{"formula": "(10-10) As2PaY surface", "sg": "#194", "xc": "RPBE", "DFT (RPBE) adsorption energy for H* [eV]": -0.55, "E_ads of CO (RPBE) [eV]": -2.08, "ΔE(*H) − ΔE(*CO) (GGA-RPBE) [eV]": 1.53}
{"formula": "(111) Al2GaTi surface", "sg": "#123", "case": "slab: large", "xc": "RPBE", "DFT (RPBE) adsorption energy for H* [eV]": -0.10, "E_ads of OH (RPBE) [eV]": -0.654, "ΔE(*H) − ΔE(*OH) (GGA-RPBE) [eV]": 0.56}
{"formula": "Li5GeAs3", "sg": "C2/c", "case": "(100) surface", "xc": "RPBE", "DFT (RPBE) adsorption energy for H* [eV]": 0.05, "DFT (RPBE) adsorption energy for S* [eV]": -0.43, "ΔE_H* − ΔE_S* (RPBE) [eV]": 0.48}